DFT results

compound  symmetry  system  functional  relative energy ΔE of the chalcopyrite structure (RPA) [meV/atom]  absolute RPA energy difference relative to the chalcopyrite structure [meV/atom]
TiMgN₂  R-3m, No. 166  type: chalcopyrite  the RPA on a second structure type (on r2SCAN's orbitals)  174  174